Calculations on Ca2CoPt3 (C2/m) with DFT-r2SCAN yield a unit cell volume of 216.1 Å³ and a number of formula units Z of 2.
Calculations on rock-salt magnesium sulphide (Fm-3m) with DFT-PBEsol yield a volume of the conventional unit cell of 138.8 Å³ and a number of formula units Z of 4.
With r²SCAN+rVV10, we obtain for Bi2MnSr (I4/mmm) a unit-cell volume (Z = 4) of 478.4 Å³.
With r²SCAN+rVV10, we obtain for NbZrTe (P4/nmm) a unit cell volume of 140.2 Å³ and a number of formula units Z of 2.
With BEEF-vdW, we obtain for La2Ag2ON3 (Pm) a unit-cell volume (8 atoms) of 126.7 Å³.
With r²SCAN-L, we obtain for PtIrMo6 (Pm-3) a conventional cell volume (8 atoms) of 125.0 Å³.
Calculations on GaHg2AgS4 (I-42m) with DFT-PBEsol yield a cell volume (16 atoms) of 373.8 Å³ and a volume per atom of 23.36 Å³.
With DFT-PBEsol, we obtain for BaSiH2 (Pnma) a unit-cell volume (16 atoms) of 273.6 Å³.
With DFT-r2SCAN, we obtain for Pt2YSb (P63/mmc) a volume of the unit cell of 162.4 Å³, a number of atoms in the cell of 8 and a volume per atom of 20.30 Å³.
Calculations on TiZr2Ba3O9 (P-3m1) with DFT-r2SCAN yield a cell volume (Z = 1) of 211.5 Å³ and a volume per atom of 14.10 Å³.
Calculations on Y3Sc2Al3O12 (yttrium scandium aluminum garnet) (Ia-3d) with r²SCAN0 yield a unit-cell volume of 1850 Å³ and a number of atoms in the cell of 160.
With DFT-r2SCAN, we obtain for Al4CO4 (aluminum tetraoxycarbide) (Cc) a unit-cell volume (Z = 4) of 425.2 Å³.
With r²SCAN+rVV10, we obtain for Sc2SnTe (I41/amd) a volume of the unit cell (16 atoms) of 405.1 Å³ and a volume per atom of 25.32 Å³.
Calculations on Cs3As (caesium arsenide) (P63cm) with DFT-PBEsol yield a cell volume of 1086 Å³ and a number of atoms in the cell of 24.
Calculations on TiZrMg4O8 (C2/m) with rigid-ion Morse (force field) yield a unit cell volume of 322.7 Å³ and a number of formula units Z of 2.
With DFT-r2SCAN, we obtain for RuIr2Te6 (C2/m) a volume of the unit cell of 432.5 Å³ and a number of formula units Z of 2.